Rh2FeSn in I4/mmm
functional: r2SCAN meta-GGA
4d-projected electron count per Rh site in the occupied bands: 8.5
DOS-weighted average of E − E$_F$ over occupied Rh 4d states: -2.95 eV
3d-projected electron count per Fe site in the occupied bands: 6.4
DOS-weighted average of E − E$_F$ over occupied Fe 3d states: -3.95 eV
5s-projected electron count per Sn site in the occupied bands: 1.3
DOS-weighted average of E − E$_F$ over occupied Sn 5s states: -8.93 eV

Ti2Cr3Si in R-3m
functional: r2SCAN meta-GGA
3d-projected electron count per Ti site in the occupied bands: 2.9
DOS-weighted average of E − E$_F$ over occupied Ti 3d states: -1.35 eV
3d-projected electron count per Cr site in the occupied bands: 5.3
DOS-weighted average of E − E$_F$ over occupied Cr 3d states: -1.75 eV
3p-projected electron count per Si site in the occupied bands: 3.0
DOS-weighted average of E − E$_F$ over occupied Si 3p states: -3.80 eV

cubic ZnAl$_3$ in Pm$\bar{3}$m, #221
functional: r2SCAN meta-GGA
3d-projected electron count per Zn site in the occupied bands: 9.9
DOS-weighted average of E − E$_F$ over occupied Zn 3d states: -7.93 eV
3p-projected electron count per Al site in the occupied bands: 2.3
DOS-weighted average of E − E$_F$ over occupied Al 3p states: -4.54 eV

monoclinic MgCd$_2$UO$_6$ in P2$_1$/c, #14
functional: r2SCAN meta-GGA
2p-projected electron count per O site in the occupied bands: 4.9
occupied O 2p band centre relative to the VBM: -2.18 eV

orthorhombic Hf$_4$InSn in Cmmm, #65
functional: r2SCAN meta-GGA
5s-projected electron count per Sn site in the occupied bands: 1.3
DOS-weighted average of E − E$_F$ over occupied Sn 5s states: -8.08 eV
5p-projected electron count per Sn site in the occupied bands: 2.9
DOS-weighted average of E − E$_F$ over occupied Sn 5p states: -3.35 eV

orthorhombic TeO$_2$ in Fdd2, #43
functional: r2SCAN meta-GGA
5s-projected electron count per Te site in the occupied bands: 1.4
occupied Te 5s band centre relative to the VBM: -8.19 eV
5p-projected electron count per Te site in the occupied bands: 1.9
occupied Te 5p band centre relative to the VBM: -4.44 eV
2p-projected electron count per O site in the occupied bands: 5.0
occupied O 2p band centre relative to the VBM: -2.87 eV

tetragonal Y$_5$Ru$_2$Sb in I4/mcm, #140
functional: r2SCAN meta-GGA
4d-projected electron count per Y site in the occupied bands: 2.0
DOS-weighted average of E − E$_F$ over occupied Y 4d states: -1.91 eV
4d-projected electron count per Ru site in the occupied bands: 7.5
DOS-weighted average of E − E$_F$ over occupied Ru 4d states: -1.85 eV
5s-projected electron count per Sb site in the occupied bands: 1.5
DOS-weighted average of E − E$_F$ over occupied Sb 5s states: -9.84 eV

CsK2AcCl6 in P21/c
functional: r2SCAN+rVV10
5p-projected electron count per Cs site in the occupied bands: 6.0
occupied Cs 5p band centre relative to the VBM: -5.63 eV
3p-projected electron count per K site in the occupied bands: 6.0
occupied K 3p band centre relative to the VBM: -11.00 eV
6d-projected electron count per Ac site in the occupied bands: 1.6
5f-projected electron count per Ac site in the occupied bands: 0.5

orthorhombic BaBi$_2$Nb$_2$O$_9$ in Cmc2$_1$, #36
functional: r2SCAN meta-GGA
5p-projected electron count per Ba site in the occupied bands: 5.9
occupied Ba 5p band centre relative to the VBM: -9.97 eV
6s-projected electron count per Bi site in the occupied bands: 1.7
occupied Bi 6s band centre relative to the VBM: -7.87 eV
6p-projected electron count per Bi site in the occupied bands: 1.3
occupied Bi 6p band centre relative to the VBM: -3.09 eV

hexagonal NpPt$_3$ in P6$_3$/mmc, #194
functional: r2SCAN meta-GGA
6d-projected electron count per Np site in the occupied bands: 2.8
DOS-weighted average of E − E$_F$ over occupied Np 6d states: -4.04 eV
5f-projected electron count per Np site in the occupied bands: 3.9
DOS-weighted average of E − E$_F$ over occupied Np 5f states: -1.71 eV
5d-projected electron count per Pt site in the occupied bands: 8.9
DOS-weighted average of E − E$_F$ over occupied Pt 5d states: -3.55 eV

monoclinic Cs$_7$Au$_4$At in Cm, #8
functional: r2SCAN meta-GGA
5p-projected electron count per Cs site in the occupied bands: 6.0
DOS-weighted average of E − E$_F$ over occupied Cs 5p states: -10.89 eV
5d-projected electron count per Au site in the occupied bands: 9.9
DOS-weighted average of E − E$_F$ over occupied Au 5d states: -4.22 eV
6p-projected electron count per At site in the occupied bands: 5.7
DOS-weighted average of E − E$_F$ over occupied At 6p states: -4.10 eV

rhombohedral Ti$_2$BiS in R3m, #160
functional: r2SCAN meta-GGA
3p-projected electron count per S site in the occupied bands: 4.5
DOS-weighted average of E − E$_F$ over occupied S 3p states: -6.35 eV

trigonal TlPbCrCl$_6$ in P312, #149
functional: r2SCAN+U+rVV10
3d-projected electron count per Cr site in the occupied bands: 4.4
occupied Cr 3d band centre relative to the VBM: -2.45 eV
3p-projected electron count per Cl site in the occupied bands: 5.4
occupied Cl 3p band centre relative to the VBM: -2.16 eV

Y2V3O9 in P21
functional: r2SCAN+U
4d-projected electron count per Y site in the occupied bands: 1.1
occupied Y 4d band centre relative to the VBM: -4.48 eV
3d-projected electron count per V site in the occupied bands: 2.9
occupied V 3d band centre relative to the VBM: -3.91 eV
2p-projected electron count per O site in the occupied bands: 4.9
occupied O 2p band centre relative to the VBM: -3.97 eV

YMg3Ni8 in R3m
functional: r2SCAN meta-GGA
4d-projected electron count per Y site in the occupied bands: 2.7
DOS-weighted average of E − E$_F$ over occupied Y 4d states: -2.62 eV
3d-projected electron count per Ni site in the occupied bands: 8.9
DOS-weighted average of E − E$_F$ over occupied Ni 3d states: -1.83 eV

tetragonal Hf$_2$Ni$_2$Ga in P4/mbm, #127
functional: r2SCAN meta-GGA
5d-projected electron count per Hf site in the occupied bands: 3.1
DOS-weighted average of E − E$_F$ over occupied Hf 5d states: -2.62 eV
3d-projected electron count per Ni site in the occupied bands: 8.8
DOS-weighted average of E − E$_F$ over occupied Ni 3d states: -2.38 eV
4s-projected electron count per Ga site in the occupied bands: 1.1
DOS-weighted average of E − E$_F$ over occupied Ga 4s states: -6.95 eV